Crystal & Space group & Case & Method & Remark & Result \\
\hline
tetragonal LiBiOSe & P4/nmm & - & SCAN & doubtful: it includes the strain energy of another functional's geometry & E_f -1.11 eV per atom \\
Ca4Po3Te & Pm-3m & +3.6% biaxial strain in the (001) plane & HSE06 & - & calculated minimum direct band gap 2.288 eV \\
NiAs-type nickel polonide & - & (10-10) surface plane, 7.2-Å-thick slab & r2SCAN & - & surface energy γ 0.47 J/m² \\
monoclinic C12H14N2O8S2 & P2_1/c & - & r2SCAN+rVV10 & - & mean Bader basin volume V_Bader of C 10.2 Å^3; mean Bader basin volume V_Bader of H 5.4 Å^3; mean Bader basin volume V_Bader of O 16.4 Å^3; mean Bader basin volume V_Bader of N 11.2 Å^3; mean Bader basin volume V_Bader of S 3.9 Å^3 \\